Computed values

PBEsol predicts that cubic LiBa4Bi3O12 (Im-3m) has a mean electron mass of 0.26 electron masses.
r2SCAN + SOC gives tetragonal Pd5InAs (P4/mmm) (remark: The undoped crystal's own electrons and holes change the coefficient by 10 μV/K or more up to 10²⁰ per cm³ at 300 K, up to 10²¹ at 600 K and up to 10²¹ at 900 K, and the second set's often at heavier doping and lower temperature too. Those values, of which some even have their sign reversed, hang on the overlap, and on giving electrons and holes the same relaxation time. r2SCAN can close a real gap) a undoped conductivity over relaxation time (a, 300 K) of 190 ×10¹⁸ per Ω m s, a undoped conductivity over relaxation time (a, 600 K) of 190 ×10¹⁸ per Ω m s, a undoped conductivity over relaxation time (a, 900 K) of 200 ×10¹⁸ per Ω m s, a undoped conductivity over relaxation time (c, 300 K) of 270 ×10¹⁸ per Ω m s, a undoped conductivity over relaxation time (c, 600 K) of 270 ×10¹⁸ per Ω m s and a undoped conductivity over relaxation time (c, 900 K) of 280 ×10¹⁸ per Ω m s.
SOGGA predicts that Sn4S5Se2Te (P3m1) (-1.5% uniaxial strain along [11-20]) has a density of states within about 0.4 eV of the Fermi level of 0.162 states/eV per atom.
r2SCAN + SOC gives n-type conduction in orthorhombic SrNb2O6 (Pbam) a Seebeck coefficient at 900 K (doping 1e+18 per cm³) of -655 μV/K, a Seebeck coefficient at 900 K (doping 1e+19 per cm³) of -457 μV/K, a Seebeck coefficient at 900 K (doping 1e+20 per cm³) of -263 μV/K and a Seebeck coefficient at 900 K (doping 1e+21 per cm³) of -99 μV/K.
r2SCAN predicts that tetragonal V4FeNi5 (P4/mmm) has a bulk modulus of 217 GPa.
r2SCAN+rVV10 predicts that orthorhombic MgPdBi2 (Cmcm) has a net moment of 0.00 μB per atom.
r2SCAN+rVV10 predicts that tetragonal Hg2GeTe4 (I-4) has a density of 7.17 g/cm³, an energy above competing phases of -17 meV/atom and a cohesive energy of 2.35 eV/atom.
PET-OMAD-S (machine-learned potential) gives rhombohedral Hf2W3 (R-3m) (keeping the Ti2W3 lattice) a lowest optical phonon at the zone centre (negative if imaginary) of 136.6 cm⁻¹.
r2SCAN+DMFT at 600 K with a fixed double counting, paramagnetic gives trigonal ordered Zr2Mn3In0.5Ga0.5 (P-3m1) (double counting: fixed, bands: r2scan, kelvin: 600) a paramagnet's gap by DMFT of 0.0 eV, a lasting local moment by DMFT of 2.07 μB and an instantaneous local moment by DMFT of 2.83 μB.
r2SCAN gives tetragonal ScMg2Rh (P4mm) an interband ε2 (3 eV) of 13 and an interband ε2 (5 eV) of 7.2.
PBEsol+D4 predicts that AlInGaBAs4 (Pm) has a volume of 21.0 Å³ per atom.
r2SCAN gives orthorhombic SrCa2Zn4 (Immm) an absorption of a small sphere in water (400 to 700 nm) of 40 μm²/μm³ and an absorption of a small sphere in water (700 to 1350 nm) of 5.1 μm²/μm³.